Computed values

Y2CoIr2Ni (space group C2/m)
functional: HISS
unit cell volume: 195.9 Å³
number of formula units Z: 2